Computed values

orthorhombic ordered Na0.5Li0.5Hg in Cmcm, #63
functional: PBEsol
resistivity anisotropy ρ_max/ρ_min: 2.30
phonon-limited electrical resistivity at room temperature in the lowest-resistivity direction: 18.07 uOhm cm
300 K nanowire resistivity for a square cross section 8 nm on a side: 27.1 uOhm cm
τ_Drude(300 K): 6.7 fs
ħω_p (PBEsol): 5.74 eV
phonon contribution to the electrical resistivity at 77 K (Ziman formula): 5.07 uOhm cm

hexagonal PbTaSe2 in P-6m2, #187
functional: PBEsol
resistivity anisotropy ρ_max/ρ_min: 2.90
phonon-limited electrical resistivity at room temperature in the lowest-resistivity direction: 31.73 uOhm cm
300 K nanowire resistivity for a square cross section 8 nm on a side: 43.7 uOhm cm